Simulation summary

DFT-r2SCAN predicts that α-AgVO3 [C2/c] has an electron mass (at 7° from the normal to the ab plane) of 1.6 m_e, an electron mass (along b) of 3.4 m_e and an electron mass (at 7° from a) of 4.7 m_e.